compound & space group & method & remark & result \\
\hline
hexagonal YCuAl & P-62m, no. 189 & PBE & - & net magnetic moment per formula unit 0.00 μB \\
monoclinic Mo4Cr2Al3C3 & C2/c, no. 15 & r²SCAN & - & net magnetic moment 3.87 μB per formula unit \\
triclinic ScPaHf23Si7O64 & P1, no. 1 & r²SCAN & - & net magnetic moment per formula unit 0.00 μB \\
monoclinic KNaSi2O5 & P21/c, no. 14 & r²SCAN+rVV10 & - & total spin moment per formula unit 0.00 μB \\
InMoSe2 & P63/mmc & PBEsol & - & total magnetic moment 0.00 μB per formula unit \\
YMnSi & P4/nmm & PW91 & other calculations of this phase find no net moment & magnetic moment per formula unit 1.81 μB \\
tetragonal Mn2Co5SnB2 & P4/mbm, no. 127 & r²SCAN & - & total spin moment per formula unit 10.32 μB \\
L12 ScPt3 & Pm-3m, no. 221 & HSEsol & - & magnetic moment 0.3 μB/formula unit \\
tetragonal Mn4Co5Ga & P4/mmm, no. 123 & r²SCAN+rVV10 & - & total spin moment 0.00 μB per formula unit \\
trigonal NiSnSb2S6 & P-3m1, no. 164 & r²SCAN+rVV10 & - & total magnetic moment 0.00 μB/formula unit \\
tetragonal RhCo3Ni2Ga6 & I4/mmm, no. 139 & r²SCAN & another spin order may be lower & total magnetic moment per formula unit 3.4 μB \\
MnCo2Al & Fm-3m & mBEEF & - & net magnetic moment 4.12 μB/formula unit \\